formula; space group; theory; result
hexagonal thallium(I) arsenate (Tl3AsO4); P6_3; DFT-PBE; volume of the unit cell (16 atoms) 395.2 Å³
SrMg2Pt; Cmcm; PET-OMat-S (machine-learned potential); "cell volume 403.7 Å³; number of atoms in the cell 16"
NaGdI4; P2/m; DFT-r2SCAN; "unit cell volume (6 atoms) 251.8 Å³; volume per atom 41.96 Å³"
monoclinic BaAg2HfSe2S2; C2; AM05; "unit cell volume 416.4 Å³; number of atoms in the cell 16; volume per atom 26.02 Å³"
tetragonal NaY2TiO5Cl; P4/nmm; r2SCAN+rVV10; "volume of the unit cell 277.6 Å³; number of atoms in the cell 20"
hexagonal Ba2GeO3; P6_3; DFT-r2SCAN; unit cell volume (12 atoms) 233.6 Å³
trigonal CaMgPt2Ga2; P-3m1; DFT-r2SCAN; "cell volume 113.3 Å³; number of atoms in the cell 6; volume per atom 18.88 Å³"
orthorhombic MgCd3F8; Immm; MACE-MPA-0 (machine-learned potential); "conventional cell volume 359.1 Å³; number of formula units Z 2; volume per atom 14.96 Å³"
monoclinic CsAsIF3; C2/m; DFT-r2SCAN; cell volume (24 atoms) 640.8 Å³
rhombohedral Ge2SeTe; R-3m; DFT-PBEsol; "cell volume V (hexagonal axes) 282.6 Å³; number of atoms in the cell 12"
orthorhombic ZrTiSi2; Pmc2_1; DFT-r2SCAN; "cell volume V 130.5 Å³; number of atoms in the cell 8"
Sc8Si5C; I-4; PET-OMat-S (machine-learned potential); "cell volume V 522.3 Å³; number of formula units Z 2; volume per atom 18.65 Å³"
hcp Pb; P63/mmc; DFT-PBE; cell volume V (2 atoms) 63.78 Å³
tetragonal Mg6CdSn; P4/mmm; DFT-PBE; cell volume V (Z = 1) 179.4 Å³
CdSnCl6; P312; WC; volume of the conventional unit cell (Z = 1) 192.7 Å³
cubic Ca3SbP; Pm-3m; DFT-r2SCAN; "cell volume V 155.1 Å³; number of formula units Z 1"